Computed values

Ba(NH3)2(BH4)2 (space group Pnc2); r2SCAN+rVV10; computed Eg of the non-polar reference phase: 5.85 eV
TiVO3 (space group R3c); r2SCAN+U; computed Eg of the non-polar reference phase: 0.45 eV
orthorhombic gallium ferrite; r2SCAN+U; computed Eg of the non-polar reference phase: 2.76 eV